Calculated properties

| formula | space group | method | rms vibrational amplitude of silver in the c direction at 298 K [Å] | root mean square atomic displacement (Ag, ⊥ c, 298 K) [Å] | rms vibrational amplitude of silicon in the c direction at 298 K [Å] | root mean square atomic displacement (Si, ⊥ c, 298 K) [Å] | rms vibrational amplitude of sulfur in the c direction at 298 K [Å] | root mean square atomic displacement (S, ⊥ c, 298 K) [Å] |
|---|---|---|---|---|---|---|---|---|
| Ag6SiO4(SO4) | I41/amd | r2SCAN | 0.112 | 0.114 | 0.085 | 0.085 | 0.095 | 0.090 |